SrPb2Br6·5H2O (space group C2/c) | r2SCAN | Pugh's ratio B/G: 2.24 | longitudinal wave velocity: 2.81 km s⁻¹ | transverse sound velocity: 1.49 km s⁻¹ | mean sound speed: 1.66 km s⁻¹ | Debye temperature TD: 194 K | κL,min: 0.49 W/(m K)